Computed values

When Ba3CdNb2O9 [P-3c1] is calculated with r2SCAN, the magnetic moment is 0.00 μB per atom.
We ran HSEsol on OsAl2 [Fddd] and found that its magnetic moment is 0.00 μB per atom.
When Cs5Sr [Cmmm] is calculated with r2SCAN, the magnetic moment is 0.04 μB per atom.
When CuNi4Se5 [C2/m] is calculated with r2SCAN+rVV10, the magnetic moment is 0.00 μB per atom.
We ran r2SCAN on Cs12Ag2S5 [I4/mmm] and found that its magnetic moment is 0.00 μB per atom.
We ran r2SCAN on Ra3YbNb2O9 [P-3m1] and found that its magnetic moment is 0.00 μB per atom.
We ran r2SCAN+rVV10 on VMoTe4 [Cm] and found that its magnetic moment is 0.00 μB per atom.
We ran r2SCAN on FeSi64 [P-43m] and found that its magnetic moment is 0.00 μB per atom.
When CoSiSe [P21/c] is calculated with r2SCAN+rVV10, the magnetic moment is 0.00 μB per atom.
In the lab, MnB2 (P6/mmm) shows a saturation moment per atom of 0.0833 μB (AlB2 type, bulk magnetic measurements). When AlB2-type MnB2 is calculated with vdW-DF2 (remark: in its own antiferromagnetic order), the magnetic moment is 0.00 μB per atom.
When Tl3Ca2OsO6 [C2/m] is calculated with r2SCAN, the magnetic moment is 0.00 μB per atom.
We ran r2SCAN on HfB4C2 [I4/mmm] and found that its magnetic moment is 0.00 μB per atom.
When BaLa2Mn2O7 [I4/mmm] is calculated with r2SCAN+U, the magnetic moment is 0.67 μB per atom.
We ran r2SCAN+U on InV3O9 [C2/c] and found that its magnetic moment is 0.00 μB per atom.
When CeHO [R-3m] is calculated with r2SCAN, the magnetic moment is 0.00 μB per atom.
We ran r2SCAN on Y3UN4 [I4/mmm] and found that its magnetic moment is 0.23 μB per atom.
We ran HSE06 on VInO2 [R-3m] and found that its magnetic moment is 0.50 μB per atom.
When Pd2HfO6 [Pmn2_1] is calculated with r2SCAN, the magnetic moment is 0.00 μB per atom.
We ran r2SCAN+U on Li3Tl2NiO6 [C2/m] and found that its magnetic moment is 0.00 μB per atom.
We ran r2SCAN+U on BeGaVO4 [Cmcm] and found that its magnetic moment is 0.00 μB per atom.
When Cd2ZnSe3 [Cmc2_1] is calculated with HSE06+D3, the magnetic moment is 0.00 μB per atom.
When Ba2IrNiO6 [Fm-3m] (+3% (001) biaxial strain) is calculated with PBEsol (remark: doubtful: two programs disagree under PBEsol), the magnetic moment is 0.48 μB per atom.
When Li2PtSi [P4/mmm] is calculated with PBEsol, the magnetic moment is 0.00 μB per atom.
When SrAg4Si2 [Cmmm] is calculated with r2SCAN, the magnetic moment is 0.00 μB per atom.